θ-TaN (space group P-6m2) | rev-vdW-DF2 | unit cell volume (Z = 1): 21.65 Å³
SnNS₃ (space group R-3) | r2SCAN+rVV10 | unit cell volume (hexagonal axes, Z = 6): 604.8 Å³ | volume per atom: 20.16 Å³
LiAuSe (space group P6₃/mmc) | BLYP | cell volume V: 137.0 Å³ | number of atoms in the cell: 6
YGaN₂ (space group P3m1) | MACE-MPA-0 (machine-learned potential) | unit cell volume: 61.36 Å³ | number of atoms in the cell: 4 | volume per atom: 15.34 Å³
CuCd₂F₈ (space group C2/m) | r²SCAN | cell volume V (22 atoms): 271.7 Å³
chalcopyrite GaAlN₂ | r²SCAN | unit cell volume: 174.5 Å³ | number of formula units Z: 4
TaCdAg (space group P4/nmm) | r²SCAN | unit cell volume (6 atoms): 109.9 Å³
Cd₂BeS₂Te (space group P3m1) | r²SCAN | cell volume V: 147.8 Å³ | number of formula units Z: 1